Calculated properties

- CaHNi2Si in #63: r2SCAN meta-GGA bulk modulus 118 GPa
- Al2LaPd5 in #71: r2SCAN meta-GGA DOS at the Fermi level 0.48 per eV per atom
- Ag6F12Si in #2: r2SCAN meta-GGA net spin moment 0.0 μ_B/atom
- CrIrNiV in #47: r2SCAN + SOC orbital contribution to the V magnetic moment with spins oriented along the a axis 0.002 Bohr magnetons, orbital contribution to the Cr magnetic moment with spins oriented along the a axis 0.019 Bohr magnetons, orbital contribution to the Ni magnetic moment with spins oriented along the a axis 0.000 Bohr magnetons, V orbital magnetic moment (spin quantization axis along b) -0.017 Bohr magnetons
- AsO6PSc2 in #160: HSE06+BSE binding energy of the lowest Q = 0 exciton 1.147 eV, lowest bright exciton energy 3.862 eV, refractive index at λ = 589 nm from the Bethe–Salpeter equation 2.026
- MgYAu4Zn2, (11-20) film, about 9 Å thick, with Ag for the outermost Au: HISS density of electronic states g(E) within roughly 0.2 eV on either side of the Fermi level 0.387 states/eV per atom
- Sb(0001) on a X1 oxyorthosilicate-structured La2SiO5(100) substrate: r2SCAN+rVV10 (remark: this method failed a lab check: a work of adhesion's change between two substrates) W_sep 0.40 J/m2, work of adhesion (capped at twice the metal surface energy) 0.40 J/m2
- ZrWIr6 in P-6m2: r2SCAN meta-GGA average net Bader charge per Zr atom 1.83 e, average net Bader charge per W atom 1.32 e, average net Bader charge per Ir atom -0.53 e
- Mg4NbPd5 in #123: r2SCAN meta-GGA ħω_p 5.19 eV, root-mean-square Fermi velocity 6.79 ×10⁵ m/s, ρλ 13.3 ×10⁻¹⁶ Ω m², ω_p,min 5.06 eV, plasma frequency along the direction where it is highest 5.46 eV, ρ_0λ along the best axis 13.0 ×10⁻¹⁶ Ω m²
- CaO5PbSi in #15: r2SCAN meta-GGA number of electrons in occupied 2p states per O atom 5.1, occupied O 2p band center relative to the valence band maximum -2.00 eV
- AlBaHSi in #156, (10-10)-oriented surface, outermost layer Ba, subsurface Si, from the bulk band edges: HSE06 hybrid DFT E_vac − E_CBM 1.0 eV
- Be2CaP2 in #164: TASK calculated energy difference ΔE_g between the smallest direct and fundamental band gaps in TASK 0.93 eV
- InNSc in #129: r2SCAN meta-GGA cell volume per atom 17 Å³/atom
- BaCuO4 in #2: r2SCAN+U bulk modulus 48 GPa
- MnO9Se3 in #9: r2SCAN+U and HSE06 high-frequency dielectric constant ε_∞ 2.92, ionic dielectric constant ε_ion 4.75, refractive index 1.71, birefringence 0.050, reflectivity below the band gap 0.068, electronic part of the polarisability (α_el) 19.1 Å³ per formula unit
- Al2CrCu in #123: r2SCAN meta-GGA chromium electric field gradient (V_zz) -0.81 ×10²¹ V/m², chromium electric field gradient (EFG) asymmetry parameter 0.00, modulus of the chromium nuclear quadrupole coupling e²Qq/h 2.93 MHz, highest nuclear quadrupole resonance frequency of chromium 1.46 MHz, copper electric field gradient (V_zz) 4.97 ×10²¹ V/m², copper electric field gradient (EFG) asymmetry parameter 0.00
- FIrO15Pt7 in #145, (01-11)-oriented surface: r2SCAN meta-GGA surface energy 1.6 J/m2
- beta-trisilicon tetranitride, Ag_Si defect: r2SCAN with HSE06 band edges (2−/3−) level relative to the valence band maximum 3.43 eV, (2−/3−) level's depth below the conduction band minimum 2.34 eV
- Ag3F in #11: r2SCAN meta-GGA single-crystal elastic constant C44 25.2 GPa, single-crystal elastic constant C55 22.3 GPa, single-crystal elastic constant C66 12.2 GPa, single-crystal elastic constant C15 -9.9 GPa, single-crystal elastic constant C25 -12.8 GPa, single-crystal elastic constant C35 -8.8 GPa
- C2ScTa2 in #15: r2SCAN meta-GGA G-modulus 105 GPa, elastic modulus 268 GPa, transverse contraction ratio 0.28, ρ_calc 10.5 g cm⁻³, bulk modulus 203 GPa, universal elastic anisotropy index 0.95
- Ge2HfNb3Si2 in #6, [001], [010] shear strain component = +2.4%: r2SCAN meta-GGA average nearest-neighbor distance 2.538 angstrom, smallest first-neighbour distance of hafnium 2.634 angstrom, maximum distance from Hf to its first-shell neighbors 2.773 angstrom
- RbTlGeOSeS in C2/m: r2SCAN+rVV10 cell volume per atom 26 Å³/atom
- Y3TaO7 in C2221: r2SCAN meta-GGA (remark: signs depend on the cell's orientation) SHG coefficient d14 -0.15 pm/V
- aluminium orthophosphate in #4: GGA-PBEsol lowest zone-centre optic mode frequency (negative when imaginary) 27.99 1/cm
- Ca2InO6Ru in #14, T = 300 K: r2SCAN meta-GGA phonon frequency below which 50% of the heat is carried 67 1/cm, phonon frequency below which 90% of the heat is carried 189 1/cm
- Zr6CuGa2 in P-62m: r2SCAN meta-GGA single-crystal elastic constant C11 185 GPa, single-crystal elastic constant C12 73.8 GPa, single-crystal elastic constant C13 81.6 GPa, single-crystal elastic constant C33 163 GPa, single-crystal elastic constant C44 52.5 GPa
- BaFSe2Y in #123: r2SCAN meta-GGA CBM effective mass 0.35 m_e
- AgGaHf4 in #97: r2SCAN meta-GGA ρ_calc 12.30 g cm⁻³, average nearest-neighbor distance 2.791 angstrom, unit cell dimension a 6.851 angstrom, lattice constant c 5.130 angstrom, average nearest-neighbor distance at the 10-coordinate Ag site 2.836 angstrom
- Sn2P2Se6 in P21/c, electrons: r2SCAN + SOC Seebeck coefficient (1e+18 cm⁻³ doping, 900 K) -629 uV/K, Seebeck coefficient (1e+19 cm⁻³ doping, 900 K) -432 uV/K, Seebeck coefficient (1e+20 cm⁻³ doping, 900 K) -236 uV/K, Seebeck coefficient (1e+21 cm⁻³ doping, 900 K) -68 uV/K
- TiNi5Ge in P4/mmm: r2SCAN meta-GGA N_3d(E_F) of Ti in states/(eV·Ti atom) 0.15, N_3d(E_F) of Ni in states/(eV·Ni atom) 0.16, N_4s(E_F) of Ge in states/(eV·Ge atom) 0.037, N_4p(E_F) of Ge in states/(eV·Ge atom) 0.22
- IMnNiO6 in #15: HSE06 hybrid DFT magnitude of the largest Mn magnetic moment within atomic spheres 3.56 Bohr magnetons, magnitude of the largest Ni magnetic moment within atomic spheres 1.67 Bohr magnetons
- GaPd6Sc in #65: r2SCAN meta-GGA Re ε_r at 633 nm wavelength 1.0, optical dielectric constant (imaginary part, 633 nm) 26